DFT results

We ran DFT-r2SCAN on triclinic Al1 As2 S5 Tl1 [P1, No. 1] and found that its calculated density is 3.91 g/cm3, its energy relative to competing phases is 26 meV per atom and its cohesive energy per atom is 3.45 eV atom⁻¹.
We ran r²SCAN+U shifted to the HSE06 gap on tetragonal Mo1 O6 Sn2 [P42/mnm, No. 136] and found that its calculated offset of the absorption onset above the band gap is 0.10 eV, its lowest photon energy with direct absorption coefficient α_dir ≥ 10 μm⁻¹ is 3.94 eV, its direct contribution to the absorption coefficient at 589 nm is 0.96 per μm and its ideal solar conversion efficiency of a 0.5 micron thick PV cell without phonon-assisted absorption is 11.1 %.
When cubic Co1 Ge1 Si1 [F-43m, No. 216] is calculated with DFT-r2SCAN, the DOS within ~0.4 eV of E_F is 0.363 states/eV per atom and the alloy formation enthalpy from the Fm-3m parent compounds CoSi2 and CoGe2 is 48.22 meV per atom.
When monoclinic Al1 Ca8 Ga2(201) [C2/m, No. 12] (terminated by Ca over 2 Ca) is calculated with DFT-r2SCAN, the surface energy γ is 0.56 J m-2.
We ran r²SCAN+rVV10 on RbKIn2Cl4 [P2/m] and found that its mean atoms-in-molecules (AIM) basin volume for Rb is 27.5 Å3, its mean atoms-in-molecules (AIM) basin volume for K is 21.7 Å3, its mean atoms-in-molecules (AIM) basin volume for In is 31.9 Å3 and its mean atoms-in-molecules (AIM) basin volume for Cl is 36.4 Å3.
We ran DFT-r2SCAN on hexagonal Cu1 Ga3 Pd2 Zn3 [P-62m, No. 189] and found that its DOS at the Fermi level is 0.23 per eV per atom.
When delafossite CoPdO2 [R-3m] is calculated with DFT-r2SCAN, the Co–O nearest-neighbor distance is 1.89 Å and the Pd–O nearest-neighbor distance is 2.00 Å.
When 1L-ZrNCl/Nb2CS2 is calculated with r²SCAN+rVV10, the W_ad (unrelaxed) is 0.258 J m-2, the equilibrium interlayer distance d_eq is 3.315 Å, the work function Φ of the contact is 5.671 eV and the vacuum level change (sheet-covered minus bare surface) is -0.096 eV.
When tetragonal Cs1 In1 O2 [I-42d, No. 122] is calculated with r²SCAN shifted to the HSE06 gap, the lowest photon energy with direct absorption coefficient α_dir ≥ 1 μm⁻¹ is 3.42 eV, the calculated offset of the absorption onset above the band gap is 0.04 eV, the lowest photon energy with direct absorption coefficient α_dir ≥ 10 μm⁻¹ is 4.03 eV, the direct contribution to the absorption coefficient at 589 nm is 0.00 per μm and the ideal solar conversion efficiency of a 0.5 micron thick PV cell without phonon-assisted absorption is 1.6 %.
When triclinic Mn5 O24 P6 W1 [P1, No. 1] is calculated with r²SCAN+U, the shear elastic modulus is 38.0 GPa, the elastic modulus (E) is 101 GPa, the Poisson's ratio (μ) is 0.33, the calculated density is 3.74 g/cm3, the hydrostatic bulk modulus is 95.8 GPa and the universal anisotropy factor A_U is 0.55.
When hexagonal Al9 Co2 Mg1 [P6/mmm, No. 191] is calculated with DFT-r2SCAN, the ρ × λ (worst axis) is 24.8 ×10⁻¹⁶ Ω m².
We ran r²SCAN with HSE06 band edges on antisite Pb on the Ti sublattice (PbTi) in monoclinic O7 Pb1 Ti3 [P21/m, No. 11] (site 2e, (x, y, z) = (0.55, 0.25, 0.9), μ limit with the lowest defect E_form) (remark: further charges may be stable) and found that its formation energy (E_F = E_g/2) is 1.79 eV.